DFT results

Q: What does SevenNet-0+D3(BJ) (machine-learned potential) give for K2ReF6 (potassium hexafluororhenate(IV)) in P-3m1, no. 164?
A: The cell volume V is 137.7 Å³ and the number of atoms in the cell is 9.

Q: What does DFT-LDA give for CdGeAsSb in Cc?
A: The cell volume V (16 atoms) is 433.8 Å³.

Task: estimate the WC result for La3Mg4Y in P4/mmm, no. 123.
Answer: cell volume V 232.5 Å³ and number of atoms in the cell 8

Q: What does r2SCAN+D3(BJ)-ATM give for chalcopyrite CuGaS2 in I-42d?
A: The cell volume V (16 atoms) is 294.1 Å³ and the volume per atom is 18.38 Å³.

Task: estimate the DFT (r2SCAN) result for Hf3Ti2Co5As5 in R3m, no. 160.
Answer: cell volume V (hexagonal axes) 691.6 Å³, number of formula units Z 3 and volume per atom 15.37 Å³

Task: estimate the r2SCAN+rVV10 result for C13H8N2O5 in Fdd2.
Answer: cell volume V 2283 Å³ and number of formula units Z 8

Task: estimate the r2SCAN+rVV10 result for Tl2Ag2ZrSe4 in C2/m.
Answer: cell volume V 439.7 Å³ and number of atoms in the cell 18

Task: estimate the DFT (r2SCAN) result for KCo4Se4 in Cmmm, no. 65.
Answer: cell volume V (18 atoms) 412.9 Å³ and volume per atom 22.94 Å³

Q: What does PET-OMat-S (machine-learned potential) give for HfNbLiCuSn4 in Pmm2, no. 25?
A: The cell volume V (Z = 1) is 158.4 Å³.

Q: What does BEEF-vdW give for Mo2N in I41/amd?
A: The cell volume V is 145.9 Å³ and the number of formula units Z is 4.

Task: estimate the DFT (PBEsol) result for BaBi2S6 in P-31m, no. 162.
Answer: cell volume V (9 atoms) 263.1 Å³

Q: What does r2SCAN+D4 give for SbS3F5 in P1?
A: The cell volume V is 168.5 Å³, the number of atoms in the cell is 9 and the volume per atom is 18.72 Å³.

Task: estimate the DFT (PBE) result for Li3MgTaO5 in P-1.
Answer: cell volume V (20 atoms) 193.6 Å³

Q: What does DFT (PBEsol) give for MgPb2Sn3Te5Se in Cm?
A: The cell volume V is 728.5 Å³ and the number of atoms in the cell is 24.

Task: estimate the HSEsol result for Ge3Se in Cmcm.
Answer: cell volume V (16 atoms) 314.9 Å³

Task: estimate the DFT (PBEsol) result for GaAl2PAs2 in Imm2, no. 44.
Answer: cell volume V (12 atoms) 263.1 Å³

Task: estimate the MACE-MPA-0 (machine-learned potential) result for ordered Ag5AuAl0.5In1.5 in Pmmm, no. 47.
Answer: cell volume V (16 atoms) 296.5 Å³

Task: estimate the DFT (PBEsol) result for Cs3F2I in P-3m1, no. 164.
Answer: cell volume V (6 atoms) 202.7 Å³

Q: What does DFT (r2SCAN) give for bcc iron?
A: The cell volume V (2 atoms) is 23.64 Å³.

Q: What does DFT (r2SCAN) give for PbP in Pmma?
A: The cell volume V (4 atoms) is 114.1 Å³.

Q: What does r2SCAN+U+rVV10 give for CsDyVBr6 in P312, no. 149?
A: The cell volume V is 342.2 Å³ and the number of formula units Z is 1.

Task: estimate the MACE-MPA-0 (machine-learned potential) result for Mg2AgAlS4 in I-42m, no. 121.
Answer: cell volume V (Z = 2) 358.4 Å³

Task: estimate the r2SCAN+rVV10 result for C6H5ClN2O2 in P-1, no. 2.
Answer: cell volume V 328.0 Å³ and number of atoms in the cell 32

Q: What does MACE-MPA-0 (machine-learned potential) give for 2H-CuAlO2 in P63/mmc?
A: The cell volume V (Z = 2) is 82.54 Å³.